Computed values

* tetragonal ZnP2 (zinc diphosphide) [I4_122, no. 98]: DFT (PBEsol) electron effective mass m* 0.26 mₑ
* cubic GaB3N4 [P-43m, no. 215]: BEEF-vdW electron effective mass m* 0.51 mₑ
* tetragonal NbP2S8 [P-4n2, no. 118]: DFT (r2SCAN) electron effective mass m* 2.60 mₑ
* La2MgNbO6 [P21/c]: DFT (r2SCAN) electron effective mass m* 5.00 mₑ